Computed values

CuGaF5 (Immm) by r2SCAN+U -> formation enthalpy -2.42 eV atom⁻¹
Cd3Hg2SeS4 (Imm2) by PBEsol -> formation enthalpy -0.43 eV atom⁻¹
Al8C3N4 (R-3m) by r²SCAN -> formation enthalpy -0.86 eV atom⁻¹
vanadium molybdenum chromium carbide (VMoCr2C2) (Pm) by SevenNet-l3i5 (machine-learned potential) -> formation enthalpy -0.24 eV atom⁻¹
DyCd2SbO6 (R3) by r²SCAN -> formation enthalpy -2.10 eV atom⁻¹
tungsten cobalt boride (WCo2B4) (Immm) by r²SCAN -> formation enthalpy -0.29 eV atom⁻¹
LiGaSi2O6 clinopyroxene (C2/c) by r²SCAN -> formation enthalpy -2.71 eV atom⁻¹
Sc6As2S (C2/m) by r2SCAN+rVV10 -> formation enthalpy -1.26 eV atom⁻¹
C13H13NO2S (P21) by r2SCAN+rVV10 -> formation enthalpy -0.11 eV atom⁻¹
Ti-Mo-Pt compound TiMo2Pt (P42/mmc) by r²SCAN -> formation enthalpy -0.34 eV atom⁻¹
sodium cerium titanium chloride (Na2CeTiCl8) (P2/m) by r2SCAN+U+rVV10 -> formation enthalpy -2.17 eV atom⁻¹
Ca4PtAg3 (P4/mmm) by r²SCAN -> formation enthalpy -0.46 eV atom⁻¹
calcium palladium silicide (CaPd3Si2) (C2/m) by r²SCAN -> formation enthalpy -0.79 eV atom⁻¹
barium strontium bismuth oxide (BaSr2Bi2O6) (I4/mmm) by LDA (remark: doubtful: it includes the strain energy of another functional's geometry) -> formation enthalpy -2.30 eV atom⁻¹
C11H14N4 (P-1) by r2SCAN+rVV10 -> formation enthalpy -0.05 eV atom⁻¹
SrMg7Al5 (Imm2) by r²SCAN -> formation enthalpy -0.08 eV atom⁻¹
FeIn2O4 (I41/amd) by r2SCAN+U -> formation enthalpy -1.76 eV atom⁻¹
Ru-Rh-Cu-Ni compound Ru6Rh4CuNi (P3m1) by HSE06 (remark: doubtful: it includes the strain energy of another functional's geometry) -> formation enthalpy 0.09 eV atom⁻¹
Pd-Cu-Au compound Pd3Cu2Au4 (C2/m) by r²SCAN -> formation enthalpy -0.11 eV atom⁻¹
Ga3Cu3SeS5 (P31m) by r²SCAN -> formation enthalpy -0.50 eV atom⁻¹
ordered Cd0.25Mg0.75O (Pmm2) by LDA -> formation enthalpy -2.46 eV atom⁻¹
Fe-Co-Au compound FeCo3Au3 (Cm) by PBEsol -> formation enthalpy 0.16 eV atom⁻¹
Ba2Pt2SnSbGe4 (Amm2) by HSE06 -> formation enthalpy -0.71 eV atom⁻¹
VMn2Al (Fm-3m) by PBEsol (remark: doubtful) -> formation enthalpy -0.32 eV atom⁻¹